Calculated properties

## Sc3MnIn3Ge2 (P-62m)
r2SCAN results
electrons per atom (filled shells, In 5p): 2.4
band centre from the Fermi level (filled shells, In 5p): -3.54 eV
electrons per atom (filled shells, Ge 4s): 1.3
band centre from the Fermi level (filled shells, Ge 4s): -9.00 eV
electrons per atom (filled shells, Ge 4p): 3.2
band centre from the Fermi level (filled shells, Ge 4p): -3.09 eV

## SrCuGe (Imm2, #44)
r2SCAN results
electrons per atom (filled shells, Cu 3d): 9.8
band centre from the Fermi level (filled shells, Cu 3d): -3.10 eV
electrons per atom (filled shells, Ge 4s): 1.7
band centre from the Fermi level (filled shells, Ge 4s): -8.51 eV
electrons per atom (filled shells, Ge 4p): 3.7
band centre from the Fermi level (filled shells, Ge 4p): -2.40 eV

## Rb₃Al₂(PO₄)₃ (Cmc2₁, #36)
r2SCAN results
electrons per atom (filled shells, O 2p): 5.1
band centre from the valence band top (filled shells, O 2p): -2.97 eV

## LaFePdSb₂ (P2₁/m, #11)
r2SCAN results
electrons per atom (filled shells, Pd 4d): 9.4
band centre from the Fermi level (filled shells, Pd 4d): -3.10 eV
electrons per atom (filled shells, Sb 5s): 1.6
band centre from the Fermi level (filled shells, Sb 5s): -9.92 eV
electrons per atom (filled shells, Sb 5p): 3.6
band centre from the Fermi level (filled shells, Sb 5p): -3.44 eV

## Gd₃YO₆ (Cmc2₁, #36)
r2SCAN results
electrons per atom (filled shells, Gd 5d): 1.2
band centre from the valence band top (filled shells, Gd 5d): -2.17 eV
electrons per atom (filled shells, Gd 4f): 7.1
band centre from the valence band top (filled shells, Gd 4f): -2.08 eV
electrons per atom (filled shells, Y 4d): 1.2
band centre from the valence band top (filled shells, Y 4d): -2.24 eV

## InTi3Te6 (P21/m)
r2SCAN+rVV10 results
electrons per atom (filled shells, In 5s): 1.8
band centre from the Fermi level (filled shells, In 5s): -4.00 eV
electrons per atom (filled shells, In 5p): 1.2
electrons per atom (filled shells, Ti 3d): 2.8
band centre from the Fermi level (filled shells, Ti 3d): -2.28 eV
electrons per atom (filled shells, Te 5s): 1.8

## TaMoIrPt (Pmmm, #47)
r2SCAN results
electrons per atom (filled shells, Pt 5d): 8.7
band centre from the Fermi level (filled shells, Pt 5d): -4.43 eV

## Mn₁₁Fe(PO₄)₁₂ (Pm, #6)
r2SCAN+U results
electrons per atom (filled shells, Mn 3d): 4.9
band centre from the valence band top (filled shells, Mn 3d): -3.45 eV
electrons per atom (filled shells, Fe 3d): 5.6
band centre from the valence band top (filled shells, Fe 3d): -6.11 eV
electrons per atom (filled shells, P 3p): 1.0
band centre from the valence band top (filled shells, P 3p): -5.67 eV

## Zr3Ru2In (P4/mmm)
r2SCAN results
electrons per atom (filled shells, In 5p): 2.3
band centre from the Fermi level (filled shells, In 5p): -2.75 eV

## Hf4ZnC2Bi (P-6m2)
r2SCAN results
electrons per atom (filled shells, Hf 5d): 3.0
band centre from the Fermi level (filled shells, Hf 5d): -2.91 eV
electrons per atom (filled shells, Zn 3d): 9.9
band centre from the Fermi level (filled shells, Zn 3d): -6.83 eV
electrons per atom (filled shells, C 2p): 3.3
band centre from the Fermi level (filled shells, C 2p): -3.76 eV

## Ca₈SnGe₂ (C2/m, #12)
r2SCAN results
electrons per atom (filled shells, Sn 5s): 1.7
band centre from the Fermi level (filled shells, Sn 5s): -7.41 eV
electrons per atom (filled shells, Sn 5p): 4.3
band centre from the Fermi level (filled shells, Sn 5p): -1.93 eV
electrons per atom (filled shells, Ge 4s): 1.7
band centre from the Fermi level (filled shells, Ge 4s): -8.33 eV

## La₄MgIn₃ (I4/mmm, #139)
r2SCAN results
electrons per atom (filled shells, In 5p): 2.1
band centre from the Fermi level (filled shells, In 5p): -1.36 eV

## TlNF (P2₁/c, #14)
r2SCAN+rVV10 results
electrons per atom (filled shells, F 2p): 5.6
band centre from the valence band top (filled shells, F 2p): -2.48 eV

## NiCo₃Cr₈S₁₆ (R3m, #160)
r2SCAN results
electrons per atom (filled shells, S 3p): 4.7
band centre from the valence band top (filled shells, S 3p): -3.29 eV

## CsRbAgP (P2₁/m, #11)
r2SCAN+rVV10 results
electrons per atom (filled shells, P 3p): 4.6
band centre from the valence band top (filled shells, P 3p): -1.13 eV

## C₁₃H₁₂AgN₃S₂ (P1̄, #2)
r2SCAN+rVV10 results
electrons per atom (filled shells, Ag 4d): 9.9
band centre from the valence band top (filled shells, Ag 4d): -2.25 eV
electrons per atom (filled shells, C 2p): 2.8
band centre from the valence band top (filled shells, C 2p): -5.44 eV
electrons per atom (filled shells, N 2p): 3.6
band centre from the valence band top (filled shells, N 2p): -3.99 eV

## TiVMoGa (F4̄3m, #216)
r2SCAN results
electrons per atom (filled shells, Ga 4s): 1.1
band centre from the Fermi level (filled shells, Ga 4s): -7.55 eV
electrons per atom (filled shells, Ga 4p): 2.6
band centre from the Fermi level (filled shells, Ga 4p): -3.13 eV

## CaBi2O5 (C2/c)
r2SCAN results
electrons per atom (filled shells, Bi 6s): 1.4
band centre from the valence band top (filled shells, Bi 6s): -9.16 eV
electrons per atom (filled shells, Bi 6p): 1.2
band centre from the valence band top (filled shells, Bi 6p): -4.59 eV
electrons per atom (filled shells, O 2p): 5.0
band centre from the valence band top (filled shells, O 2p): -3.02 eV

## AcAuSbH (P3m1, #156)
r2SCAN results
electrons per atom (filled shells, Sb 5s): 1.5
band centre from the valence band top (filled shells, Sb 5s): -9.88 eV
electrons per atom (filled shells, Sb 5p): 3.7
band centre from the valence band top (filled shells, Sb 5p): -3.04 eV
electrons per atom (filled shells, H 1s): 1.1
band centre from the valence band top (filled shells, H 1s): -5.41 eV

## Tl₃Mn₂PuSe₆ (C2/m, #12)
r2SCAN+rVV10 results
electrons per atom (filled shells, Tl 6s): 1.8
band centre from the Fermi level (filled shells, Tl 6s): -4.88 eV
electrons per atom (filled shells, Tl 6p): 1.0
electrons per atom (filled shells, Mn 3d): 5.3
band centre from the Fermi level (filled shells, Mn 3d): -3.31 eV
electrons per atom (filled shells, Pu 6d): 2.4

## Fr₃AlH₆ (Fm3̄m, #225)
r2SCAN results
electrons per atom (filled shells, Al 3p): 2.2
band centre from the valence band top (filled shells, Al 3p): -2.21 eV
electrons per atom (filled shells, H 1s): 1.4
band centre from the valence band top (filled shells, H 1s): -1.69 eV

## C₁₀H₁₄N₂O₆S₂ (P2₁/c, #14)
r2SCAN+rVV10 results
electrons per atom (filled shells, N 2p): 4.2
band centre from the valence band top (filled shells, N 2p): -7.58 eV
electrons per atom (filled shells, S 3p): 1.5
band centre from the valence band top (filled shells, S 3p): -6.97 eV

## Pa₂Pt₄BeSi₃ (P4̄m2, #115)
r2SCAN results
electrons per atom (filled shells, Si 3p): 2.7
band centre from the Fermi level (filled shells, Si 3p): -4.36 eV

## NbW₃ (Fm3̄m, #225)
r2SCAN results
electrons per atom (filled shells, Nb 4d): 4.3
band centre from the Fermi level (filled shells, Nb 4d): -2.53 eV
electrons per atom (filled shells, W 5d): 4.9
band centre from the Fermi level (filled shells, W 5d): -2.59 eV